DFT (LDA) predicts that Sn8GeSi (I-4) has a lowest optical phonon frequency at Γ (imaginary shown as negative) of 59.43 cm⁻¹.
DFT (r2SCAN) gives CdHg2Zn2Se5 (I-4m2) (-2% biaxial strain in the (001) plane) a lowest optical phonon frequency at Γ (imaginary shown as negative) of 17.36 cm⁻¹.
optB88-vdW predicts that Na2TeI6 (P-31m) has a lowest optical phonon frequency at Γ (imaginary shown as negative) of 27.41 cm⁻¹.
DFT (PBEsol) predicts that ordered Ga0.25Al0.75P0.75Sb0.25 (Cm, monoclinic) has a lowest optical phonon frequency at Γ (imaginary shown as negative) of 56.46 cm⁻¹.
GFN1-xTB (tight binding) predicts that Sn2PbSi5 (Cmm2, orthorhombic) has a lowest optical phonon frequency at Γ (imaginary shown as negative) of 36.73 cm⁻¹.
SOGGA predicts that AlB2P3 (P3m1, trigonal) (at p = 8 GPa) has a lowest optical phonon frequency at Γ (imaginary shown as negative) of 85.17 cm⁻¹.
rVV10 gives MgSiO3 (P21/m) a lowest optical phonon frequency at Γ (imaginary shown as negative) of 104.8 cm⁻¹.
MACE-MPA-0 (machine-learned potential) gives MgTiGa2 (P4/mmm, tetragonal) a lowest optical phonon frequency at Γ (imaginary shown as negative) of 125.1 cm⁻¹.
MACE-MPA-0 (machine-learned potential) gives HfZr3O (Pm-3m, cubic) a lowest optical phonon frequency at Γ (imaginary shown as negative) of 71.25 cm⁻¹.
DFT (r2SCAN) gives Ni5AuSn6 (R-3, rhombohedral) ((0001) in-plane biaxial strain of -1.5%) a lowest optical phonon frequency at Γ (imaginary shown as negative) of 68.55 cm⁻¹.
MACE-MPA-0 (machine-learned potential) predicts that TaMoIrPt (Pmmm, orthorhombic) has a lowest optical phonon frequency at Γ (imaginary shown as negative) of 75.88 cm⁻¹.
DFT (PBEsol) predicts that In5Al3P8 (Cm) (on the lattice of In5Al3As8) has a lowest optical phonon frequency at Γ (imaginary shown as negative) of 50.71 cm⁻¹.
SevenNet-0 (machine-learned potential) gives ordered Cd0.125Mg0.875S0.625Se0.375 (P3m1, trigonal) a lowest optical phonon frequency at Γ (imaginary shown as negative) of 25.31 cm⁻¹.
r2SCAN+D3(BJ) gives MoVS3Te (P3m1, trigonal) a lowest optical phonon frequency at Γ (imaginary shown as negative) of 27.90 cm⁻¹.
DFT (PBEsol) predicts that LaYGaSn (Amm2, orthorhombic) has a lowest optical phonon frequency at Γ (imaginary shown as negative) of 75.86 cm⁻¹, an electron-phonon mass enhancement parameter λ of 0.386 and a mean free path l_e of conduction electrons at room temperature of 3.357 nm.
PET-OMat-S (machine-learned potential) gives omega-phase Zr a lowest optical phonon frequency at Γ (imaginary shown as negative) of 84.52 cm⁻¹.